Calculated properties

formula, space group, functional, cell volume [Å³], number of atoms in the cell
orthorhombic PtNi₂O₄, Imma, r2SCAN+U, 307.4, 28